Simulation summary

We ran r2SCAN with HSE06 band edges on O substituting for N (O$_{\mathrm{N}}$) in L-Mg$_2$NF (in the growth that favours it most) and found that its defect formation energy with E$_F$ halfway between the VBM and CBM is 0.10 eV.